We ran r2SCAN meta-GGA on MgZrCoIn in P4/nmm (remark: doubtful: it includes the strain energy of another functional's geometry) and found that its configurational energy (F$\bar{4}$3m ordering taken as zero) is 109.3 meV/atom.